monoclinic Fe$_2$Cu$_4$AlIn$_7$ (C2) by r2SCAN -> volume of the conventional unit cell 500.7 Å³, number of atoms in the cell 28